Computed values

When Mn3CrGe (Cm, no. 8) is calculated with r2SCAN, the E_form is -0.07 eV atom⁻¹.
When Zr2GaSe4 (P2/m) is calculated with PBEsol, the E_form is -1.12 eV atom⁻¹.
We ran r2SCAN on AlZr2C (R-3m, no. 166) and found that its E_form is -0.72 eV atom⁻¹.
We ran HSEsol on LiAlC2N4 (Pbcn, no. 60) and found that its E_form is -0.61 eV atom⁻¹.
When Al2YSc3N6 (P-3m1, no. 164) is calculated with PBEsol, the E_form is -1.70 eV atom⁻¹.
When Pd5NiSr3 (P-3m1, no. 164) is calculated with r2SCAN, the E_form is -0.54 eV atom⁻¹.
We ran r2SCAN on Sn2GaCsF8 (P-1, no. 2) and found that its E_form is -2.67 eV atom⁻¹.
We ran PBEsol on NiLiO6I (P312, no. 149) and found that its E_form is -0.85 eV atom⁻¹.
When CrCu2Cs2Te4 (C2/m, no. 12) is calculated with r2SCAN+rVV10, the E_form is -0.65 eV atom⁻¹.
When ZnRuSc (Imma, no. 74) is calculated with r2SCAN, the E_form is -0.43 eV atom⁻¹.
When C17H17BrClNO3 (P-1, no. 2) is calculated with r2SCAN+rVV10, the E_form is -0.19 eV atom⁻¹.
When AuNi2Hf2 (P4/mbm, no. 127) is calculated with r2SCAN, the E_form is -0.61 eV atom⁻¹.